{"formula": "ZnCdMg2Se4", "sg": "R3m", "xc": "MACE-MPA-0 (machine-learned potential)", "unit cell volume (hexagonal axes) [Å³]": 508.0, "number of formula units Z": 3}
{"formula": "ThCs2Br2Cl3I", "sg": "Fmm2", "xc": "r2SCAN meta-GGA", "unit cell volume [Å³]": 1448, "number of atoms in the cell": 36}
{"formula": "Ti2SrBaO6", "sg": "Fm-3m", "xc": "DFT (PBE)", "cell volume (40 atoms) [Å³]": 507.9}
{"formula": "InTlO2Cl2", "sg": "P2_1/m", "xc": "r2SCAN+rVV10", "unit cell volume [Å³]": 241.7, "number of formula units Z": 2, "volume per atom [Å³]": 20.14}
{"formula": "Sb2TeSe2", "sg": "R3m", "xc": "r2SCAN+rVV10", "unit cell volume (hexagonal axes, 15 atoms) [Å³]": 436.9}
{"formula": "CuSbOS", "sg": "R3m", "xc": "DFT (PBE)", "unit cell volume (hexagonal axes) [Å³]": 212.7, "number of formula units Z": 3}
{"formula": "TlKO2", "sg": "I4/mcm", "xc": "r2SCAN+rVV10", "unit cell volume (16 atoms) [Å³]": 266.4}
{"formula": "Ga2AsCl", "sg": "Pmn2_1", "xc": "DFT (PBEsol)", "unit cell volume [Å³]": 167.8, "number of formula units Z": 2}
{"formula": "B2O3", "sg": "C2/c", "xc": "r2SCAN meta-GGA", "conventional cell volume [Å³]": 199.4, "number of formula units Z": 4}
{"formula": "Zn(OH)2·H2O", "sg": "P31c", "xc": "r2SCAN meta-GGA", "cell volume (Z = 6) [Å³]": 526.6}
{"formula": "SnCdCu2S4", "sg": "Fmm2", "xc": "MACE-MPA-0 (machine-learned potential)", "volume of the conventional unit cell [Å³]": 696.5, "number of formula units Z": 4, "volume per atom [Å³]": 21.77}
{"formula": "NaRb5H6", "sg": "P-62m", "xc": "r2SCAN meta-GGA", "unit-cell volume [Å³]": 292.0, "number of atoms in the cell": 12}
{"formula": "ordered In0.5Ga0.5Te", "sg": "I222", "xc": "DFT (PBEsol)", "unit cell volume (16 atoms) [Å³]": 454.9}
{"formula": "B4PN3", "sg": "P-43m", "xc": "r2SCAN meta-GGA", "conventional cell volume [Å³]": 58.72, "number of atoms in the cell": 8}
{"formula": "Ag8Ba3", "sg": "C2/m", "xc": "r2SCAN meta-GGA", "cell volume (22 atoms) [Å³]": 604.6, "volume per atom [Å³]": 27.48}
{"formula": "AlLiSe2", "sg": "I-42d", "xc": "r2SCAN meta-GGA", "unit cell volume (Z = 4) [Å³]": 371.0}
{"formula": "ordered Sn0.875Si0.125C", "sg": "P3m1", "xc": "optB88-vdW", "unit cell volume [Å³]": 270.9, "number of atoms in the cell": 16}
{"formula": "ordered Mg0.5Zn0.5Se", "sg": "I-42d", "xc": "MS-B86bl", "unit cell volume (16 atoms) [Å³]": 401.9, "volume per atom [Å³]": 25.12}
{"formula": "Pt2PdSn", "sg": "P4/mmm", "xc": "HSE06 hybrid DFT", "volume of the unit cell (4 atoms) [Å³]": 64.24}
{"formula": "SnHf", "sg": "P2_13", "xc": "r2SCAN meta-GGA", "unit cell volume [Å³]": 179.7, "number of atoms in the cell": 8}
{"formula": "RhRu2", "sg": "C2/m", "xc": "SevenNet-0 (machine-learned potential)", "unit cell volume [Å³]": 168.7, "number of formula units Z": 4, "volume per atom [Å³]": 14.06}
{"formula": "Zn2SnSiP4", "sg": "I-4", "xc": "r2SCAN meta-GGA", "volume of the conventional unit cell (16 atoms) [Å³]": 331.2}
{"formula": "AlGaNAs", "sg": "P3m1", "xc": "DFT (PBEsol)", "unit cell volume (Z = 1) [Å³]": 64.23}
{"formula": "Mo2Al3Li5O10", "sg": "C2/m", "xc": "r2SCAN+U", "conventional cell volume (Z = 2) [Å³]": 359.6, "volume per atom [Å³]": 8.990}
{"formula": "Ba4Sr5Zn2", "sg": "P2/m", "xc": "r2SCAN meta-GGA", "volume of the unit cell [Å³]": 573.0, "number of atoms in the cell": 11}
{"formula": "B2CSe", "sg": "I-42d", "xc": "HSE06 hybrid DFT", "cell volume (Z = 4) [Å³]": 155.4}
{"formula": "Y2Se3", "sg": "Fddd", "xc": "HSE06 hybrid DFT", "volume of the unit cell [Å³]": 2324, "number of formula units Z": 16, "volume per atom [Å³]": 29.05}
{"formula": "γ-CuBr", "sg": "F-43m", "xc": "r2SCAN meta-GGA", "unit-cell volume [Å³]": 180.9, "number of atoms in the cell": 8}
{"formula": "Mg2Li4GeSi3Te4S8", "sg": "P1", "xc": "r2SCANh", "volume of the conventional unit cell [Å³]": 530.9, "number of formula units Z": 1}
{"formula": "AgSbSn2", "sg": "P4/mmm", "xc": "DFT (PBEsol)", "unit-cell volume [Å³]": 94.79, "number of atoms in the cell": 4}
{"formula": "RhFrF6", "sg": "R-3", "xc": "HSE06 hybrid DFT", "cell volume V (hexagonal axes, 24 atoms) [Å³]": 487.5, "volume per atom [Å³]": 20.31}
{"formula": "SrSbSe3", "sg": "R-3", "xc": "PBE+D3(BJ)", "unit cell volume (hexagonal axes) [Å³]": 943.8, "number of atoms in the cell": 30}